First-principles data

r2SCAN+rVV10 run on Cs8P2S (Immm) finished: m_h* (∥ b) = 0.82 m_e, effective hole mass parallel to a = 1.6 m_e, m*_h,∥c = 6.1 m_e